First-principles data

We ran PET-OMat-S (machine-learned potential) on cubic ordered LaP₀.₅As₀.₅ [Fd3̄m] and found that its volume of the unit cell (64 atoms) is 1836 Å³.

We ran MACE-MPA-0+D3(BJ) (machine-learned potential) on aluminium nitride and found that its cell volume (4 atoms) is 41.68 Å³ and its volume per atom is 10.42 Å³.

When rhombohedral AgBr₃ [R3̄m] is calculated with r2SCANh, the unit cell volume (hexagonal axes) is 378.2 Å³ and the number of atoms in the cell is 12.

When MgCu6O7 [C2/m] is calculated with MACE-MPA-0 (machine-learned potential), the unit cell volume is 267.6 Å³, the number of formula units Z is 2 and the volume per atom is 9.558 Å³.

We ran PBE+U on triclinic Pd₃Fe₂PtO₈ [P1̄] and found that its unit cell volume (14 atoms) is 162.3 Å³.

We ran rVV10 on orthorhombic dinickel silicide and found that its volume of the conventional unit cell is 134.3 Å³ and its number of formula units Z is 4.

When hexagonal Y₃AlN₂ [P6₃/mmc] is calculated with DFT (r2SCAN), the volume of the unit cell (Z = 2) is 220.9 Å³ and the volume per atom is 18.41 Å³.

When ZnNiZrO4 [P4122] is calculated with r2SCAN+U, the volume of the unit cell (28 atoms) is 324.2 Å³.